r2SCAN+SOC run on monoclinic Ag4Ba2SrCaBi4 in C2/m, no. 12 (remark: doubtful: it includes the strain energy of another functional's geometry) finished: enthalpy of formation = -0.7 eV atom⁻¹
PBEsol run on ScCu3O6 in Cmmm finished: enthalpy of formation = -1.3 eV atom⁻¹
r²SCAN run on Ag6InF12 in R-3 finished: enthalpy of formation = -1.6 eV atom⁻¹
r2SCAN+rVV10 run on KCoSe2 in C2/c finished: enthalpy of formation = -0.7 eV atom⁻¹
r²SCAN run on tetragonal Zr5FeSb2 in I4/mcm, no. 140 finished: enthalpy of formation = -0.6 eV atom⁻¹
r2SCAN+rVV10 run on orthorhombic CuInTe2 in Pmn21, no. 31 finished: enthalpy of formation = -0.3 eV atom⁻¹ [experiment: CuInTe2 (I-42d): formation enthalpy -107.1 kJ/mol]
r²SCAN run on tetragonal Cu4HfO4 in I41/a, no. 88 finished: enthalpy of formation = -1.4 eV atom⁻¹
HSEsol run on cubic SrHg3Ti4O12 in Im-3, no. 204 finished: enthalpy of formation = -2.4 eV atom⁻¹
r²SCAN run on monoclinic Zn2Si2SbAs3 in C2, no. 5 finished: enthalpy of formation = -0.2 eV atom⁻¹
r²SCAN run on Y6Pt2S in P21/c finished: enthalpy of formation = -1.1 eV atom⁻¹
r²SCAN run on trigonal Sc4Pt2Zn3 in P-3m1, no. 164 finished: enthalpy of formation = -0.8 eV atom⁻¹
r2SCAN+rVV10 run on orthorhombic TlAlOS in Pca21, no. 29 finished: enthalpy of formation = -1.8 eV atom⁻¹